First-principles data

Task: estimate the r2SCAN+rVV10 result for Sr6Ge2ON (Fm-3m, cubic).
Answer: Vzz(N) 0.00 ×10²¹ V/m²

Task: estimate the r2SCAN result for SnAg5Se5 (C2/m, monoclinic).
Answer: Vzz(Sn) -7.19 ×10²¹ V/m² and η of the EFG at Sn 0.87

Q: What does r2SCAN+U give for iron(II) titanate (Cmcm, orthorhombic)?
A: The Vzz(Fe) is 16.2 ×10²¹ V/m², the η of the EFG at Fe is 0.15, the Vzz(Ti) is -0.97 ×10²¹ V/m², the η of the EFG at Ti is 0.83, the absolute value of eQV_zz/h at the titanium nucleus is 5.77 MHz and the max. NQR freq. (Ti) is 1.14 MHz.

Task: estimate the r2SCAN+rVV10 result for ZrAu2RbCsTe4 (P2, monoclinic).
Answer: Vzz(Cs) -3.11 ×10²¹ V/m², η of the EFG at Cs 0.08, absolute value of eQV_zz/h at the cesium nucleus 0.258 MHz, max. NQR freq. (Cs) 0.055 MHz, Vzz(Rb) -1.59 ×10²¹ V/m² and η of the EFG at Rb 0.22

Task: estimate the r2SCAN result for Ca8InSn2 (C2/m).
Answer: Vzz(In) 5.99 ×10²¹ V/m², η of the EFG at In 0.42, absolute value of eQV_zz/h at the indium nucleus 112 MHz, max. NQR freq. (In) 18.4 MHz, Vzz(Sn) -3.20 ×10²¹ V/m² and η of the EFG at Sn 0.97

Task: estimate the r2SCAN result for Ga2Ni2Y3 (Pbcm, orthorhombic).
Answer: Vzz(Ni) 6.10 ×10²¹ V/m², η of the EFG at Ni 0.07, absolute value of eQV_zz/h at the nickel nucleus 23.9 MHz and max. NQR freq. (Ni) 11.9 MHz

Q: What does r2SCAN give for Pa2Sr2O5Se2 (I4/mmm, tetragonal)?
A: The Vzz(Sr) is 4.32 ×10²¹ V/m², the η of the EFG at Sr is 0.00, the absolute value of eQV_zz/h at the strontium nucleus is 31.9 MHz, the max. NQR freq. (Sr) is 5.31 MHz, the Vzz(Pa) is 22.2 ×10²¹ V/m² and the η of the EFG at Pa is 0.00.

Q: What does r2SCAN+U+rVV10 give for CH7ClCuN2O6 (Pnma)?
A: The Vzz(Cu) is -10.6 ×10²¹ V/m², the η of the EFG at Cu is 0.05, the absolute value of eQV_zz/h at the copper nucleus is 56.3 MHz, the max. NQR freq. (Cu) is 28.1 MHz, the Vzz(C) is 4.36 ×10²¹ V/m² and the η of the EFG at C is 0.57.

Task: estimate the r2SCAN result for CeOS (P4/nmm, tetragonal).
Answer: Vzz(O) 0.70 ×10²¹ V/m², η of the EFG at O 0.00, absolute value of eQV_zz/h at the oxygen nucleus 0.436 MHz, max. NQR freq. (O) 0.131 MHz, Vzz(S) -2.14 ×10²¹ V/m² and η of the EFG at S 0.00

Q: What does r2SCAN give for RhFe5 (Cmmm, orthorhombic)?
A: The Vzz(Rh) is 1.51 ×10²¹ V/m² and the η of the EFG at Rh is 0.71.

Task: estimate the r2SCAN result for RuScB4 (Cmmm, orthorhombic).
Answer: Vzz(Sc) 1.17 ×10²¹ V/m², η of the EFG at Sc 0.43, absolute value of eQV_zz/h at the scandium nucleus 6.23 MHz, max. NQR freq. (Sc) 1.31 MHz, Vzz(Ru) 2.62 ×10²¹ V/m² and η of the EFG at Ru 0.26

Q: What does r2SCAN give for In2RhNi (P4/mmm, tetragonal)?
A: The Vzz(In) is -1.04 ×10²¹ V/m², the η of the EFG at In is 0.00, the absolute value of eQV_zz/h at the indium nucleus is 19.3 MHz and the max. NQR freq. (In) is 3.22 MHz.

Q: What does r2SCAN give for Zr3Tl3LiS8 (R-3m, rhombohedral)?
A: The Vzz(Li) is 0.00 ×10²¹ V/m², the Vzz(Tl) is -8.88 ×10²¹ V/m², the η of the EFG at Tl is 0.50, the Vzz(Zr) is 6.78 ×10²¹ V/m², the η of the EFG at Zr is 0.09 and the absolute value of eQV_zz/h at the zirconium nucleus is 28.9 MHz.

Q: What does r2SCAN+rVV10 give for Ca3Tl2Br8 (C2/m, monoclinic)?
A: The Vzz(Tl) is -5.40 ×10²¹ V/m² and the η of the EFG at Tl is 0.04.

Task: estimate the r2SCAN+rVV10 result for C11H8BrN3O3 (P21, monoclinic).
Answer: Vzz(Br) 75.6 ×10²¹ V/m², η of the EFG at Br 0.11, absolute value of eQV_zz/h at the bromine nucleus 564 MHz and max. NQR freq. (Br) 283 MHz

Q: What does r2SCAN give for KBi3O4Cl2 (Amm2)?
A: The Vzz(K) is 0.52 ×10²¹ V/m², the η of the EFG at K is 0.13, the absolute value of eQV_zz/h at the potassium nucleus is 0.764 MHz, the max. NQR freq. (K) is 0.383 MHz, the Vzz(O) is -7.72 ×10²¹ V/m² and the η of the EFG at O is 0.18.

Q: What does r2SCAN+rVV10 give for C5H5CuIN3O2 (P21/c, monoclinic)?
A: The Vzz(Cu) is -4.98 ×10²¹ V/m², the η of the EFG at Cu is 0.32, the absolute value of eQV_zz/h at the copper nucleus is 26.5 MHz, the max. NQR freq. (Cu) is 13.5 MHz, the Vzz(I) is -25.5 ×10²¹ V/m² and the η of the EFG at I is 0.67.

Q: What does r2SCAN give for NaIn(BF4)2 (P-3)?
A: The Vzz(Na) is -0.34 ×10²¹ V/m², the η of the EFG at Na is 0.00, the absolute value of eQV_zz/h at the sodium nucleus is 0.844 MHz, the max. NQR freq. (Na) is 0.422 MHz, the Vzz(In) is 0.27 ×10²¹ V/m² and the η of the EFG at In is 0.00.

Q: What does r2SCAN give for NbK3F8 (P63mc, hexagonal)?
A: The Vzz(K) is -1.52 ×10²¹ V/m², the η of the EFG at K is 0.07, the absolute value of eQV_zz/h at the potassium nucleus is 2.22 MHz, the max. NQR freq. (K) is 1.11 MHz, the Vzz(Nb) is -5.12 ×10²¹ V/m² and the η of the EFG at Nb is 0.00.

Task: estimate the r2SCAN result for UCoAl (P-62m).
Answer: Vzz(Al) -0.83 ×10²¹ V/m², η of the EFG at Al 0.52, absolute value of eQV_zz/h at the aluminum nucleus 2.93 MHz and max. NQR freq. (Al) 0.840 MHz

Q: What does r2SCAN give for GaZn4Ag4 (I4/mmm, tetragonal)?
A: The Vzz(Ag) is 1.74 ×10²¹ V/m², the η of the EFG at Ag is 0.90, the Vzz(Zn) is 0.48 ×10²¹ V/m², the η of the EFG at Zn is 0.05, the absolute value of eQV_zz/h at the zinc nucleus is 1.41 MHz and the max. NQR freq. (Zn) is 0.423 MHz.

Q: What does r2SCAN give for CaAuIn3 (P21/m)?
A: The Vzz(Ca) is 1.81 ×10²¹ V/m², the η of the EFG at Ca is 0.90, the absolute value of eQV_zz/h at the calcium nucleus is 1.79 MHz and the max. NQR freq. (Ca) is 0.350 MHz.

Q: What does r2SCAN give for Sr2BiRhO6 (C2/m)?
A: The Vzz(Sr) is -5.27 ×10²¹ V/m², the η of the EFG at Sr is 0.61, the absolute value of eQV_zz/h at the strontium nucleus is 38.9 MHz, the max. NQR freq. (Sr) is 6.28 MHz, the Vzz(Bi) is -1.08 ×10²¹ V/m² and the η of the EFG at Bi is 0.79.

Q: What does r2SCAN give for ZnPdLaSi2 (I-4m2, tetragonal)?
A: The Vzz(Si) is 1.79 ×10²¹ V/m² and the η of the EFG at Si is 0.58.

Q: What does r2SCAN give for CoZrHfAs (P21/m, monoclinic)?
A: The Vzz(Hf) is -9.67 ×10²¹ V/m², the η of the EFG at Hf is 0.41, the absolute value of eQV_zz/h at the hafnium nucleus is 788 MHz, the max. NQR freq. (Hf) is 166 MHz, the Vzz(Zr) is 2.62 ×10²¹ V/m² and the η of the EFG at Zr is 0.65.

Task: estimate the r2SCAN+rVV10 result for La5Ge2Bi2 (Cmce, orthorhombic).
Answer: Vzz(Ge) 5.47 ×10²¹ V/m², η of the EFG at Ge 0.23, absolute value of eQV_zz/h at the germanium nucleus 25.9 MHz, max. NQR freq. (Ge) 4.30 MHz, Vzz(Bi) 14.1 ×10²¹ V/m² and η of the EFG at Bi 0.98

Task: estimate the r2SCAN result for KCsSiO3 (P-1, triclinic).
Answer: Vzz(Cs) 4.79 ×10²¹ V/m², η of the EFG at Cs 0.52, absolute value of eQV_zz/h at the cesium nucleus 0.397 MHz, max. NQR freq. (Cs) 0.083 MHz, Vzz(K) -1.89 ×10²¹ V/m² and η of the EFG at K 0.41

Q: What does r2SCAN give for ReHfSi (P-62m, hexagonal)?
A: The Vzz(Hf) is 13.4 ×10²¹ V/m², the η of the EFG at Hf is 0.49, the absolute value of eQV_zz/h at the hafnium nucleus is 1096 MHz, the max. NQR freq. (Hf) is 229 MHz, the Vzz(Re) is 18.8 ×10²¹ V/m² and the η of the EFG at Re is 0.05.

Task: estimate the r2SCAN+U+rVV10 result for VN3H9F3 (P21/c, monoclinic).
Answer: Vzz(V) -11.4 ×10²¹ V/m², η of the EFG at V 0.24, absolute value of eQV_zz/h at the vanadium nucleus 14.3 MHz and max. NQR freq. (V) 3.05 MHz

Q: What does r2SCAN give for Ir5Ti2Si (Pbam, orthorhombic)?
A: The Vzz(Ti) is -1.20 ×10²¹ V/m², the η of the EFG at Ti is 0.24, the absolute value of eQV_zz/h at the titanium nucleus is 7.18 MHz, the max. NQR freq. (Ti) is 1.53 MHz, the Vzz(Si) is 3.02 ×10²¹ V/m² and the η of the EFG at Si is 0.88.

Task: estimate the r2SCAN+U+rVV10 result for K3Cr2Cl7 (I4/mmm).
Answer: Vzz(Cr) -0.51 ×10²¹ V/m², η of the EFG at Cr 0.00, absolute value of eQV_zz/h at the chromium nucleus 1.85 MHz and max. NQR freq. (Cr) 0.924 MHz

Q: What does r2SCAN give for Cu2Pt5Ni2 (C2/m, monoclinic)?
A: The Vzz(Ni) is -0.82 ×10²¹ V/m², the absolute value of eQV_zz/h at the nickel nucleus is 3.20 MHz, the max. NQR freq. (Ni) is 1.62 MHz, the Vzz(Cu) is 1.09 ×10²¹ V/m² and the η of the EFG at Cu is 0.45.